DFT results

According to r2SCAN+rVV10, C2H8Fe2N8O7S4 [P-1] has a volume of the conventional unit cell of 765.7 Å³, a number of formula units Z of 2 and a volume per atom of 12.35 Å³. According to vdW-DF-cx, CHf2N2Zr [I4mm] has a volume of the conventional unit cell (Z = 2) of 143.3 Å³ and a volume per atom of 11.94 Å³.